compound & space group & theory & result \\
\hline
La$_2$Se$_3$ (lanthanum(III) selenide) & #11 & r2SCAN & 50th-percentile optical transition energy 5.160 eV \\
Cr$_3$CoN & #63 & r2SCAN & intraband plasma frequency 1.56 eV; √⟨v_F²⟩ 1.25 ×10⁵ m/s; ρ$_{0λ}$ product 28.2 ×10⁻¹⁶ Ω m²; lowest Drude plasma frequency 1.21 eV; maximum Drude plasma frequency 2.01 eV; resistivity–mean free path product along the best axis 19.3 ×10⁻¹⁶ Ω m² \\